formula & space group & theory & shear modulus G [GPa] & Young's modulus E [GPa] & Poisson's ratio (μ) & crystal density [g/cm³] & bulk modulus B [GPa] & A^U \\
\hline
AgLa3S7Si & #173 & r²SCAN & 33.9 & 87.0 & 0.28 & 4.65 & 66.4 & 0.02 \\